Calculations on AuPO4 (C2/c) with r2SCAN+rVV10 yield a unit cell volume (24 atoms) of 323.0 Å³.

Calculations on Sb2Se3 (C2/m) with PET-OMat-S+D3(BJ) (machine-learned potential) yield a unit cell volume (10 atoms) of 264.6 Å³.

With PET-OMat (a learned potential that was trained on PBE), at its own relaxed structure and not DFT's, we obtain for Zr2Ga (I4/mcm) a unit cell volume (12 atoms) of 244.7 Å³.

With r²SCAN, we obtain for In7Au2Rh2Na (Cmm2) a unit cell volume (24 atoms) of 542.2 Å³ and a volume per atom of 22.59 Å³.

With rev-vdW-DF2, we obtain for MnGeCl6 (R3) a unit cell volume (hexagonal axes, Z = 3) of 565.3 Å³.

With PET-MAD-S 1.6 (machine-learned potential), we obtain for HfScW2V2 (Imm2) a unit cell volume of 208.3 Å³ and a number of formula units Z of 2.

With PET-OMat-S (machine-learned potential), we obtain for rock-salt LaN (Fm-3m) a unit cell volume of 149.6 Å³ and a number of formula units Z of 4.

With PBEsol, we obtain for TaNb3O8F4 (Pmm2) a unit cell volume of 242.5 Å³ and a number of formula units Z of 1.